Q: What does r2SCAN give for LaCe5N6 (C2/m)?
A: The single-crystal elastic constant C44 is 78.7 GPa, the single-crystal elastic constant C55 is 78.9 GPa, the single-crystal elastic constant C66 is 76.4 GPa, the single-crystal elastic constant C15 is -1.7 GPa, the single-crystal elastic constant C25 is 3.0 GPa and the single-crystal elastic constant C35 is 1.0 GPa.

Q: What does r2SCAN give for Ca4ZnO5 (I4) (+1.8% shear strain between [001] and [110])?
A: The lowest optical-branch frequency at the BZ center (negative for an imaginary mode) is 102.1 1/cm.

Q: What does r²SCAN+rVV10 give for the (001) surface of Cd4TeSe3 (Pmm2)?
A: The surface energy per unit area is 0.5 J/m².

Task: estimate the r²SCAN+rVV10 result for LiI (100) on a CaAgAs (10-10) substrate, fit 2.
Answer: work of separation W_sep 0.707 J/m², closest atomic contact across the interface 2.53 Å and interface dipole -0.187 eV

Task: estimate the HSE06 result for LaScCu2O2Te2 (P4mm).
Answer: computed E_gap 1.1 eV

Q: What does PET-OMAD-S (machine-learned potential) give for HfIrAu2 (P4/mmm)?
A: The lowest optical-branch frequency at the BZ center (negative for an imaginary mode) is 97.53 1/cm.

Q: What does r2SCAN give for Zr3Pt4Sb4 (I-42m)?
A: The hull distance is 0.0 meV per atom, the atomization energy per atom is 5.56 eV atom⁻¹, the mass density is 10.02 g cm⁻³ and the ΔEf with SOC is -1.004 eV atom⁻¹.

Task: estimate the r2SCAN result for SrCo2Ga2B (P4/mmm).
Answer: λ at the reflectance dip 610 nm and reflectivity at the dip 38 %

Task: estimate the PBEsol result for silver indium disulfide (P-4m2).
Answer: E_form -0.4 eV atom⁻¹

Q: What does r2SCAN give for Th(SeO3)2 (P21/c)?
A: The single-crystal elastic constant C11 is 134 GPa, the single-crystal elastic constant C12 is 31.2 GPa, the single-crystal elastic constant C13 is 24.1 GPa, the single-crystal elastic constant C22 is 85.0 GPa, the single-crystal elastic constant C23 is 30.4 GPa and the single-crystal elastic constant C33 is 40.9 GPa.

Q: What does PBEsol give for Mg2Cu2BiSb (P-4m2)?
A: The C33 is 108.2 GPa, the C44 is 41.89 GPa, the Poisson's ratio (Voigt–Reuss–Hill average) is 0.284, the longitudinal wave speed cL in a polycrystal is 4.101 km s⁻¹, the transverse sound velocity vt of the polycrystalline aggregate is 2.254 km s⁻¹ and the ΘD (elastic) is 274.0 K.

Q: What does r²SCAN+rVV10 give for SnGeO3 (R-3)?
A: The mean Bader charge on tin atoms is 1.41 e, the mean Bader charge on germanium atoms is 2.55 e and the mean Bader charge on oxygen atoms is -1.32 e.